DFT results

| formula | symmetry | system | theory | remark | result |
|---|---|---|---|---|---|
| BaCuBiAs | P4/nmm | neutral arsenic antisite on the copper site, 32-atom simulation cell, with respect to the elemental phases | PET-OMat-S (machine-learned potential) | - | defect formation enthalpy ΔHf 0.75 eV |
| ScPd2Au6 | C2/m | - | r²SCAN | - | real relative permittivity (n² − k²) at 633 nm -3.0; imaginary relative permittivity (2nk) at 633 nm 19 |
| YSiTe3 | P-31m | freestanding sheet, 3-layer-thick film | r2SCAN+rVV10 | - | computed bandgap energy 1.18 eV |
| LaAg2F6 | C2/m | (20-1) surface, ending in F over Ag, F and F | r²SCAN | - | vacuum work function 6.45 eV |
| UMn4P2 | P42/mnm | - | r²SCAN | - | mean atomic volume 15.1 Å³ per atom |
| CoAl5 | P-3m1 | gallium atom occupying an aluminum lattice site (site 2 of 3), 1/20 substitution | TM | doubtful: it includes the strain energy of another functional's geometry | substitutional energy 0.11 eV |
| Mg5Ag4Bi | P4/mmm | - | r²SCAN | - | average volume of magnesium atoms by Bader partitioning 6.8 Å3; average volume of silver atoms by Bader partitioning 31.1 Å3; average volume of bismuth atoms by Bader partitioning 39.4 Å3 |
| V4Mn2Ga3C3 | C2/c | - | r²SCAN | - | ωp 2.53 eV; root mean square (RMS) electron velocity on the Fermi surface 2.67 ×10⁵ m/s; ρλ 22.3 ×10⁻¹⁶ Ω m²; plasma frequency along the direction where it is lowest 1.64 eV; maximum plasma frequency 2.89 eV; best-axis ρλ 17.6 ×10⁻¹⁶ Ω m² |
| chalcopyrite AgInTe2 | - | tellurium vacancy | DD-RSH-CAM | - | transition level (2+/0) above Ev 0.21 eV; transition level (2+/0) below Ec 1.05 eV |
| K2N2SO5 | Pnma | - | r²SCAN | - | E_f -1.17 eV atom⁻¹ |
| CdSnAs2(110) covered by NdMg2(110) | - | - | r2SCAN+rVV10 | this method failed a lab check: work of separation | ideal work of separation (W_sep) 2.14 J/m^2 |
| CaY2Te4 | Imma | - | r2SCAN+rVV10 | - | Y 4d PDOS per atom integrated over occupied states 1.8; Te 5s PDOS per atom integrated over occupied states 1.8; occupied Te 5s band centre relative to the VBM -10.48 eV; Te 5p PDOS per atom integrated over occupied states 4.8; occupied Te 5p band centre relative to the VBM -2.05 eV |